Calculated properties

FeOCl-type BrNTi | r2SCAN and r2SCAN+rVV10 | electronic permittivity 7.79 | ionic permittivity 29.2 | refractive index 2.79 | birefringence 1.017 | reflectance below the gap 0.223 | electronic polarisability 9.05 Å³ per formula unit
tetragonal Co2In2O7 (space group I4_1/amd, tetragonal) | r2SCAN+U and HSE06 | electronic permittivity 8.14 | ionic permittivity 10.5 | refractive index 2.85 | birefringence 0.066 | reflectance below the gap 0.231 | electronic polarisability 18.8 Å³ per formula unit